Simulation summary

At the TM level, CaMn2P2 (space group I4/mmm) (+1% biaxial strain in the (001) plane, other dimensions held) shows a net spin moment of 0.46 μB/atom. According to DFT (PBEsol), Ti6Ga2N (space group Fm-3m) has a lowest zone-center optical phonon frequency (negative if imaginary) of 127.1 cm-1. At the r2SCAN+rVV10 level, a neutral vacant Ag site in SnAg$_2$TeS$_2$ (space group Imm2) (Ag-rich) shows a defect formation enthalpy ΔH$_f$ of 0.62 eV. According to EAM (force field), Au$_6$PtMg (space group I4/mmm) has a polycrystalline shear modulus in the Voigt-Reuss-Hill approximation of 25.95 GPa, a Hill Young's modulus E$_H$ of 73.58 GPa, an elastic stiffness coefficient c$_{11}$ of 161.0 GPa, an elastic stiffness coefficient c$_{12}$ of 132.1 GPa, an elastic stiffness coefficient c$_{13}$ of 148.4 GPa and an elastic stiffness coefficient c$_{33}$ of 182.8 GPa. According to r2SCAN meta-GGA, the (011) surface of Cs5Cd2Tl11 (space group Amm2) (ending in half a plane of Cs over Cs and Tl) has a surface energy γ̄ (mean of top and bottom surfaces) of 0.21 J/m² and a mean surface stress (f$_{xx}$ + f$_{yy}$)/2 (tension positive) of 0.2 N/m. At the HSE06 hybrid DFT level, PdCoLaSi$_2$ (space group I$\bar{4}$m2) shows a computed VBM–CBM gap of 0.00 eV. According to r2SCAN shifted to the HSE06 gap, AcCeBaN$_3$ (space group P2$_1$/m) has a computed absorption onset energy minus bandgap of 0.32 eV, a direct-transition absorption onset at α = 10 × 10⁴ cm⁻¹ of 2.36 eV, a direct absorption coefficient at 589 nm of 0.48 per μm and a theoretical maximum power conversion efficiency of a 0.5 μm thick solar cell from direct absorption of 17.0 %. At the r2SCAN meta-GGA level, the Pd$_4$La$_3$Ge$_4$ (114) surface (space group Immm) (outermost layer Ge, subsurface Ge and LaPd) shows a work function φ of 3.60 eV. According to MACE-MPA-0 (machine-learned potential), the BiLu$_2$O$_2$ (101) surface (space group I4/mmm) (3.6 Å film) has a γ$_{surf}$ of 0.87 J/m². At the r2SCAN meta-GGA level, CoMg$_2$Sc (space group P4mm) shows a local magnetic moment on Sc of -0.27 μ_B and a local magnetic moment on Co of 1.32 μ_B. At the r2SCAN+U and HSE06 level, MnSr$_2$Si$_2$O$_7$ (space group P$\bar{4}$2$_1$m) (remark: signs depend on the cell's orientation) shows a piezoelectric constant d14 of -0.7 pC/N and a piezoelectric constant d36 of -3.1 pC/N. According to r2SCAN meta-GGA, RhAlLa$_2$O$_6$ (space group Fm$\bar{3}$m) has an electron band mass of 0.82 mₑ. According to DFT-LDA, a neutral In vacancy in YScInN3 (space group Imm2) (30-atom cell, from the pure elements) (remark: doubtful: it includes the strain energy of another functional's geometry) has a defect formation enthalpy ΔH$_f$ of 5.13 eV. At the DFT (PBEsol) level, Ni2AgS4 (space group P2/m) (-1.6% biaxial strain in the (001) plane) shows a density of states N(E) averaged over approximately E$_F$ ± 0.4 eV of 0.427 states/eV per atom, a total energy per atom referenced to zero strain of 3.146 meV/atom and a mean in-plane stress (negative in compression) of -1.703 GPa. At the r2SCAN+rVV10 level, ThPdTe$_2$ (space group P3m1) shows a hull distance of 45 meV/atom, a cohesive energy of the solid of 5.04 eV/atom, a ρ$_{calc}$ of 7.63 g/cm³ and a heat of formation with spin-orbit effects included of -1.082 eV/atom. At the r2SCAN meta-GGA level, Ti3SiO (space group Cmcm) shows a net spin moment of 0.00 μB/atom. At the r2SCAN+rVV10 level, HgNaFrSe$_2$ (space group Cmme) shows a V$_{zz}$(Fr) of -3.38 ×10²¹ V/m², an EFG asymmetry parameter η at the Fr site of 0.28, a V$_{zz}$(Na) of -0.31 ×10²¹ V/m², an EFG asymmetry parameter η at the Na site of 0.90, a Na quadrupolar coupling constant C$_Q$ (absolute value) of 0.777 MHz and a maximum sodium nuclear quadrupole resonance (NQR) frequency of 0.438 MHz. According to r2SCAN+rVV10, MgCdSe2 (space group R3m) has a u$_{rms}$ of Mg along c at 298 K of 0.132 Å, a u$_{rms}$,⊥c(Mg, 298 K) of 0.132 Å, a u$_{rms}$ of Cd along c at 298 K of 0.142 Å, a u$_{rms}$,⊥c(Cd, 298 K) of 0.147 Å, a u$_{rms}$ of Se along c at 298 K of 0.124 Å and a u$_{rms}$,⊥c(Se, 298 K) of 0.127 Å. According to r2SCAN+D3(BJ)-ATM, CaGa2S2Te2 (space group C2) has a formation energy of -1.05 eV/atom. At the r2SCAN meta-GGA level, SiPN$_3$ (space group Cc) (at 300 K) shows a median mean free path of heat carriers of 330 nm, a median v$_g$ (heat carriers) of 5.7 km s⁻¹ and a median phonon scattering time for heat-carrying modes of 54 ps. At the r2SCAN with independent particles and G0W0's gap, where absorption reaches 1 per μm level, cubic diamond (C) (on the r2SCAN structure) (remark: by direct transitions alone, 1.84 eV above the indirect gap) shows a computed E$_g$,opt of 7.60 eV. Measurements on it find a band gap of 5.4 eV (diamond, 0 K). According to r2SCAN with HSE06 band edges, an O interstitial in triclinic Mg$_2$B$_2$O$_5$ has a (1+/0) donor level above the valence band of 0.85 eV, a (1+/0) donor level below the conduction band of 6.32 eV, a (1−/2−) double acceptor level above the valence band of 3.10 eV and a (1−/2−) double acceptor level below the conduction band of 4.08 eV. According to rVV10, NbMnNi2 (space group I4/mmm) (spins parallel) has a net spin moment of 0.58 μB/atom. At the r2SCAN meta-GGA level, ZnNi$_9$Fe$_2$ (space group P4/mmm) shows an atomic volume of 10.9 Å³ per atom.